Simulation summary

[r2SCAN+U] MnSnO4 (space group Cmmm, No. 65), at T = 300 K: phonon frequency at which cumulative κ_lat reaches 50% of the total = 112 cm^-1, phonon frequency at which cumulative κ_lat reaches 90% of the total = 276 cm^-1
[r2SCAN] Mn3Pd5 (space group Cmmm, No. 65), at T = 300 K: phonon frequency at which cumulative κ_lat reaches 50% of the total = 75 cm^-1, phonon frequency at which cumulative κ_lat reaches 90% of the total = 145 cm^-1
[r2SCAN+U] β-CrPO4 (space group Cmcm, No. 63), at T = 600 K: phonon frequency at which cumulative κ_lat reaches 50% of the total = 114 cm^-1, phonon frequency at which cumulative κ_lat reaches 90% of the total = 279 cm^-1
[r2SCAN] NaAgF4 (space group I4/mcm, No. 140), at T = 300 K: phonon frequency at which cumulative κ_lat reaches 50% of the total = 50 cm^-1, phonon frequency at which cumulative κ_lat reaches 90% of the total = 166 cm^-1
[r2SCAN+rVV10] CuIn5Se4S4 (space group P-42m, No. 111), at T = 600 K: phonon frequency at which cumulative κ_lat reaches 50% of the total = 31 cm^-1, phonon frequency at which cumulative κ_lat reaches 90% of the total = 67 cm^-1
[r2SCAN] ZnAs2O4 (space group P42/mbc), at 600 K: phonon frequency at which cumulative κ_lat reaches 50% of the total = 48 cm^-1, phonon frequency at which cumulative κ_lat reaches 90% of the total = 422 cm^-1
[r2SCAN+rVV10] Cd5TeS4 (space group I-4m2, No. 119), at T = 300 K: phonon frequency at which cumulative κ_lat reaches 50% of the total = 34 cm^-1, phonon frequency at which cumulative κ_lat reaches 90% of the total = 92 cm^-1
[r2SCAN] Nd4Si3S12 (space group R3c), at 600 K: phonon frequency at which cumulative κ_lat reaches 50% of the total = 42 cm^-1, phonon frequency at which cumulative κ_lat reaches 90% of the total = 137 cm^-1
[r2SCAN+rVV10] NiGa2Se4 (space group P-3m1), at 600 K: phonon frequency at which cumulative κ_lat reaches 50% of the total = 58 cm^-1, phonon frequency at which cumulative κ_lat reaches 90% of the total = 104 cm^-1
[r2SCAN] MgPt(BO3)2 (space group R-3, No. 148), at T = 600 K: phonon frequency at which cumulative κ_lat reaches 50% of the total = 98 cm^-1, phonon frequency at which cumulative κ_lat reaches 90% of the total = 244 cm^-1
[r2SCAN+rVV10] gamma′-GaSe (space group R-3m), at 600 K: phonon frequency at which cumulative κ_lat reaches 50% of the total = 49 cm^-1, phonon frequency at which cumulative κ_lat reaches 90% of the total = 105 cm^-1
[r2SCAN+rVV10] BaInP (space group Pnma), at 300 K: phonon frequency at which cumulative κ_lat reaches 50% of the total = 37 cm^-1, phonon frequency at which cumulative κ_lat reaches 90% of the total = 93 cm^-1
[r2SCAN] Cr3Sn2Se8 (space group C2/m, No. 12), at T = 600 K: phonon frequency at which cumulative κ_lat reaches 50% of the total = 34 cm^-1, phonon frequency at which cumulative κ_lat reaches 90% of the total = 88 cm^-1
[r2SCAN+rVV10] SrIn2As2 (space group P6_3/mmc, No. 194), at T = 300 K: phonon frequency at which cumulative κ_lat reaches 50% of the total = 48 cm^-1, phonon frequency at which cumulative κ_lat reaches 90% of the total = 112 cm^-1
[r2SCAN+U] CaNi2O4 (space group P2/c), at 300 K: phonon frequency at which cumulative κ_lat reaches 50% of the total = 79 cm^-1, phonon frequency at which cumulative κ_lat reaches 90% of the total = 213 cm^-1
[r2SCAN] AgGe2As3 (space group Cc, No. 9), at T = 300 K: phonon frequency at which cumulative κ_lat reaches 50% of the total = 29 cm^-1, phonon frequency at which cumulative κ_lat reaches 90% of the total = 95 cm^-1
[r2SCAN+U] CoFeO(PO4) (space group Pnma, No. 62), at T = 300 K: phonon frequency at which cumulative κ_lat reaches 50% of the total = 65 cm^-1, phonon frequency at which cumulative κ_lat reaches 90% of the total = 217 cm^-1
[r2SCAN+rVV10] RhBr3 (space group C2/m), at 300 K: phonon frequency at which cumulative κ_lat reaches 50% of the total = 40 cm^-1, phonon frequency at which cumulative κ_lat reaches 90% of the total = 103 cm^-1
[r2SCAN] AgCoCr4Se8 (space group F-43m, No. 216), at T = 600 K: phonon frequency at which cumulative κ_lat reaches 50% of the total = 32 cm^-1, phonon frequency at which cumulative κ_lat reaches 90% of the total = 100 cm^-1
[r2SCAN+U] BiCrSnO6 (space group P42nm), at 600 K: phonon frequency at which cumulative κ_lat reaches 50% of the total = 68 cm^-1, phonon frequency at which cumulative κ_lat reaches 90% of the total = 174 cm^-1
[r2SCAN+U] CoMn(PO4)2 (space group P2_1/m, No. 11), at T = 600 K: phonon frequency at which cumulative κ_lat reaches 50% of the total = 69 cm^-1, phonon frequency at which cumulative κ_lat reaches 90% of the total = 205 cm^-1
[r2SCAN] kesterite Cu2ZnGeSe4, at T = 300 K: phonon frequency at which cumulative κ_lat reaches 50% of the total = 30 cm^-1, phonon frequency at which cumulative κ_lat reaches 90% of the total = 72 cm^-1
[r2SCAN+U] CaFeO2 (space group P-421m), at 600 K: phonon frequency at which cumulative κ_lat reaches 50% of the total = 79 cm^-1, phonon frequency at which cumulative κ_lat reaches 90% of the total = 274 cm^-1
[r2SCAN] HfFeIrAl (space group F-43m, No. 216), at T = 600 K: phonon frequency at which cumulative κ_lat reaches 50% of the total = 82 cm^-1, phonon frequency at which cumulative κ_lat reaches 90% of the total = 139 cm^-1